Ca₂Zn₃ [Immm]; r2SCAN; T_vis of a 10 nm film 36 %; spectral width of the indefinite-permittivity range 0.00 eV; mean interband ε″ (800–2500 nm) 33
Gd2HfN3 [P-3m1]; r2SCAN; T_vis of a 10 nm film 86 %; spectral width of the indefinite-permittivity range 0.00 eV; mean interband ε″ (800–2500 nm) 11
CaPdGe [Pnma]; r2SCAN; T_vis of a 10 nm film 50 %; spectral width of the indefinite-permittivity range 0.00 eV; mean interband ε″ (800–2500 nm) 31
Rb₃Ag₂F₆ [I4/mmm]; r2SCAN; T_vis of a 10 nm film 97 %; spectral width of the indefinite-permittivity range 1.21 eV; mean interband ε″ (800–2500 nm) 0.92
K₂TaTe₃O₁₂ [R3̄m]; r2SCAN; T_vis of a 10 nm film 94 %; spectral width of the indefinite-permittivity range 0.00 eV; mean interband ε″ (800–2500 nm) 1.5
ZnSc₄N₃ [P6₃/mmc]; r2SCAN; T_vis of a 10 nm film 63 %; spectral width of the indefinite-permittivity range 0.00 eV; mean interband ε″ (800–2500 nm) 21
K₈PaO₆ [R3̄]; r2SCAN+rVV10; T_vis of a 10 nm film 93 %; spectral width of the indefinite-permittivity range 0.70 eV; mean interband ε″ (800–2500 nm) 0.09
BaPdInGa [R3m]; r2SCAN; T_vis of a 10 nm film 54 %; spectral width of the indefinite-permittivity range 0.00 eV; mean interband ε″ (800–2500 nm) 24